| crystal | space group | system | theory | remark | result |
|---|---|---|---|---|---|
| Ca2PtSnO6 | P21/c | Er(Ca) | r²SCAN with HSE06 band edges | further charges may be stable | unpaired electrons outside 4f shells (charge +1) 0.00; unpaired electrons outside 4f shells (charge 0) 1 |
| CaGe4O9 | C2 | Pm(Ca) | r²SCAN with HSE06 band edges | - | unpaired electrons outside 4f shells (charge +1) 0.00; unpaired electrons outside 4f shells (charge 0) 1; unpaired electrons outside 4f shells (charge -1) 0.00 |
| ordered LiTa0.5Nb0.5O3 | R3 | Tm(Li), 3a (0, 0, 0) | r²SCAN with HSE06 band edges | further charges may be stable | unpaired electrons outside 4f shells (charge +2) 0.00; unpaired electrons outside 4f shells (charge +1) 1 |
| Ba2TiSi2O8 | P4bm | Tb on Ba's site | r²SCAN with HSE06 band edges | further charges may be stable | unpaired electrons outside 4f shells (charge +1) 0.00; unpaired electrons outside 4f shells (charge 0) 1 |